Calculated properties

We ran r²SCAN+rVV10 on Ti2IrTe6 (titanium iridium telluride) in C2/m and found that its B_0 is 31 GPa. When Mn2Co3Si in Cmmm is calculated with r2SCAN, the B_0 is 210 GPa.